crystal, space group, system, method, remark, result
Cd/SiGe(001) Schottky contact, -, -, r²SCAN with HSE06 band edges, this method failed a lab check: a barrier's change between two contacts on one III–V crystal; this method failed a lab check: a barrier's change between two nitrides or other such compounds on Si or Ge, electron Schottky barrier 0.93 eV; hole Schottky barrier 0.11 eV
Na2Cu2ZrS4, C2/m, "V on Zr's site, in the growth that favours it most", r²SCAN with HSE06 band edges, -, defect formation energy at the valence band maximum (q = -1) 1.46 eV
ScIn3AlN5, "R3m, #160", -, PBEsol, -, minimum optical phonon frequency ω_min at the Γ point (imaginary modes negative) 53.84 cm⁻¹
Sr4PI5, C2/m, -, r²SCAN+rVV10, -, "m*_DOS (electrons) 1.3 m_e; effective conduction band density of states (300 K) 3.8e+19 cm⁻³; ΔE to next CB 0.32 eV; hole effective mass mp* 1.4 m_e; m*_DOS,h 2.4 m_e; effective valence band density of states (300 K) 9.1e+19 cm⁻³"